Computed values

Mg1 O6 Ti2 Zn1 in R3 by DFT-r2SCAN (remark: signs depend on the cell's orientation) -> piezoelectric polarisation per unit strain, e11 0.10 C/m2, piezoelectric polarisation per unit strain, e14 -0.13 C/m2, piezoelectric polarisation per unit strain, e15 -0.24 C/m2, piezoelectric polarisation per unit strain, e22 -0.07 C/m2, piezoelectric polarisation per unit strain, e31 -0.25 C/m2, piezoelectric polarisation per unit strain, e33 -0.02 C/m2
O3 Sr1 in Aea2 by DFT-r2SCAN (remark: signs depend on the cell's orientation) -> piezoelectric polarisation per unit strain, e15 0.42 C/m2, piezoelectric polarisation per unit strain, e24 0.29 C/m2, piezoelectric polarisation per unit strain, e31 0.24 C/m2, piezoelectric polarisation per unit strain, e32 0.48 C/m2, piezoelectric polarisation per unit strain, e33 -0.73 C/m2
Al1 Cr1 Ga2 O6 in R3 by r2SCAN+U and HSE06 (remark: signs depend on the cell's orientation) -> piezoelectric polarisation per unit strain, e11 -0.01 C/m2, piezoelectric polarisation per unit strain, e14 -0.04 C/m2, piezoelectric polarisation per unit strain, e15 -0.47 C/m2, piezoelectric polarisation per unit strain, e22 -0.23 C/m2, piezoelectric polarisation per unit strain, e31 -0.40 C/m2, piezoelectric polarisation per unit strain, e33 0.26 C/m2
Ag2 Ba1 S3 Sn1 Te1 in P1 by r2SCAN+rVV10 and r2SCAN (remark: signs depend on the cell's orientation) -> piezoelectric polarisation per unit strain, e31 0.39 C/m2, piezoelectric polarisation per unit strain, e32 0.12 C/m2, piezoelectric polarisation per unit strain, e33 0.76 C/m2, piezoelectric polarisation per unit strain, e34 -0.05 C/m2, piezoelectric polarisation per unit strain, e35 0.19 C/m2, piezoelectric polarisation per unit strain, e36 0.39 C/m2